DFT results

## Sc₄Mg₅Hf in P4/mmm
r²SCAN results
total magnetic moment per atom: 0.00 μ_B/atom

## UZr₂F₁₁ in Ibam
r²SCAN+U results
total magnetic moment per atom: 0.00 μ_B/atom

## LaCo3B2 in P6/mmm
r²SCAN results
total magnetic moment per atom: 0.00 μ_B/atom

## CsFeAsF₆ in C2
r²SCAN+U results
total magnetic moment per atom: 0.44 μ_B/atom

## MnMoN₂ in R3m
r²SCAN results
total magnetic moment per atom: 0.00 μ_B/atom

## La₃Ga₅O₁₂ in P1
r²SCAN results
total magnetic moment per atom: 0.00 μ_B/atom

## Y₆Co₂Ru in Immm
r²SCAN results
total magnetic moment per atom: 0.06 μ_B/atom

## Be₂SiC₂ in P4₂/nmc
r²SCAN+rVV10 results
total magnetic moment per atom: 0.00 μ_B/atom